Simulation summary

compound, symmetry, case, theory, result
Ba2LaNbO6, C2/m, -1.2% biaxial strain in the (001) plane, DFT-PBEsol, maximum first-shell Ba–neighbour separation r_max 2.754 Å; strain along the (001) plane normal 1.258 %
ZrHfSc4Ba2O12, "Pm, No. 6", under an applied pressure of 16 GPa, DFT-PBEsol, maximum first-shell Ba–neighbour separation r_max 2.735 Å; (V − V_0)/V_0 -7.832 %